First-principles data

Within LDA, Zr2Ir in I4/mcm is found to have a cell volume (12 atoms) of 230.4 Å³. Within r²SCAN+rVV10, Sn2Au2La8CsAs5Te2 in R-3m is found to have a unit cell volume (hexagonal axes) of 1875 Å³, a number of atoms in the cell of 60 and a volume per atom of 31.25 Å³.